Simulation summary

Task: estimate the r2SCAN result for YCo4In intermetallic (F-43m).
Answer: atomic volume 14.8 Å³/atom